Calculated properties

1. cristobalite-type BPO₄: DD-r2SCANH offset of the lowest direct gap above the band gap computed with DD-r²SCANH 0.25 eV
2. Ti2O3(SO4) (Pna21): DD-r2SCANH offset of the lowest direct gap above the band gap computed with DD-r²SCANH 0.02 eV
3. orthorhombic InI (Cmcm): DD-r2SCANH with spin-orbit coupling offset of the lowest direct gap above the band gap computed with DD-r²SCANH 0.08 eV
4. monoclinic LuInGa₂O₆ (Cm): DD-r2SCANH with spin-orbit coupling offset of the lowest direct gap above the band gap computed with DD-r²SCANH 0.00 eV